First-principles data

| Crystal | Symmetry | Functional | Result |
|---|---|---|---|
| 2H-SnS$_{2}$ | P$\bar{3}$m1, No. 164 | HSE | cell volume V 81.42 Å³; number of formula units Z 1 |
| Ti$_{3}$VCN$_{3}$ | R3m, No. 160 | GGA-PBEsol | cell volume V (hexagonal axes) 220.4 Å³; number of formula units Z 3; volume per atom 9.182 Å³ |